Simulation summary

MgZnPdO4 (magnesium zinc palladium oxide) (space group Imma)
functional: r²SCAN
gap slope with pressure: 6.8 meV/GPa
computed gap slope with log volume: -1.09 eV
computed least direct gap slope with log volume: -1.09 eV
hydrostatic bulk modulus: 159 GPa